DFT results

LaPd (Pnma); r2SCAN; product of resistivity and electron mean free path along the least favourable axis: 27.5 ×10⁻¹⁶ Ω m²
Cs3Tb2DyS6 (C2/m), Cs on Tb's site; r2SCAN+rVV10 with HSE06 band edges (remark: further charges may be stable); emission FWHM at 300 K for electron capture in charge state -1: 0.39 eV
Sr2RhCu3 (#69); r2SCAN; wavelength of the dip in reflectivity: 520 nm; reflectivity at the dip wavelength: 46 %
Li3Lu3ZnAg2 (#174); r2SCAN; formation enthalpy: -0.17 eV per atom
BaRa2Al3Si3H3 (#146); rMS-RPBEl; cell volume per atom: 22.3 A^3/atom
K3LaNd2Te6 (#12); r2SCAN+rVV10; nearest-neighbour bond length d(Nd–Te): 3.19 Å; nearest-neighbour bond length d(La–Te): 3.23 Å; nearest-neighbour bond length d(K–Te): 3.48 Å
Ce2Co4GeP3 (P-4m2); r2SCAN; total magnetic moment per atom: 0.10 μB per atom
Na2ZnO2 (#72); SevenNet-0 (machine-learned potential); cell volume per atom: 13.8 A^3/atom
SrNiTeO6 (#149), CB electrons; r2SCAN+U with spin–orbit coupling; Seebeck coefficient (1e+18 cm⁻³ doping, 300 K): -686 μV/K; Seebeck coefficient (1e+19 cm⁻³ doping, 300 K): -488 μV/K; Seebeck coefficient (1e+20 cm⁻³ doping, 300 K): -294 μV/K; Seebeck coefficient (1e+21 cm⁻³ doping, 300 K): -128 μV/K
Sr2FeAgO6 (#148); PBEsol; a-axis lattice constant: 5.597 Å; c: 13.24 Å; density: 6.034 g/cm³; mean distance to the closest neighbouring atom: 2.009 Å
RuCuP (#216), constrained to the RuPdP lattice; SCAN; D(E) averaged from about 0.2 eV below to about 0.2 eV above EF: 0.505 states/eV per atom; Fermi velocity averaged over the Fermi surface: 6.150 10⁵ m/s
Sc8O7 (#225); PBEsol; ωln: 30.7 meV; intrinsic London penetration depth: 74 nm; intrinsic coherence length ξ0: 13 nm; superconducting gap variation over the Fermi surface: 29 %; λep⟨(ħω)²⟩: 1069 meV²